Computed values

PtBe (space group Pm-3m)
functional: DFT (r2SCAN)
colour parameter L*: 77
CIELAB a* (+ red, − green): 1
CIE b*: 6
colour coordinate C* (CIELAB): 6

AgBiP2O7 (space group P21/c)
functional: r²SCAN shifted to the HSE06 gap with spin–orbit coupling
E_onset (direct absorption, α = 1/μm): 4.12 eV
computed offset of the absorption onset above the band gap: 0.05 eV
E_onset (direct absorption, α = 10/μm): 5.53 eV
linear absorption coefficient (direct transitions, 589 nm): 0.00 per μm
ideal solar conversion efficiency of a 0.5 micron thick PV cell without phonon-assisted absorption: 0.0 %

Na2HgSiS4 (space group I-42m), -1.5% uniaxial strain parallel to [110]
functional: DFT (PBEsol)
remark: without LO-TO splitting
highest optical phonon frequency at Γ: 532 cm⁻¹

CoPd5P (space group P4/mmm)
functional: DFT (r2SCAN)
distance between the nearest palladium and phosphorus atoms: 2.41 Å
distance between the nearest cobalt and palladium atoms: 2.75 Å

α-chromium
functional: r²SCAN+rVV10
c33: 320 GPa
c44: 110 GPa
c66: 110 GPa
experimental value: C44 100.8 GPa (bcc, single crystal, 298 K, adiabatic)

BaRh2In2 (space group C2/m)
functional: DFT (r2SCAN)
EFG Vzz (In): -8.81 ×10²¹ V/m²
EFG asymmetry (In): 0.13
In quadrupolar coupling constant CQ (absolute value): 164 MHz
maximum indium nuclear quadrupole resonance (NQR) frequency: 27.4 MHz

tapiolite-(Mn) (manganese tantalate)
functional: r²SCAN+U
formation energy relative to the convex hull: 10 meV atom⁻¹
theoretical density: 8.00 g/cm3
heat of formation with spin-orbit effects included: -2.989 eV/atom
experimental value: MnTa2O6 (tantalite, Pbcn): density 8.1 g/cm³

InGe (space group P21/m)
functional: DFT (r2SCAN)
volume: 25.2 Å^3/atom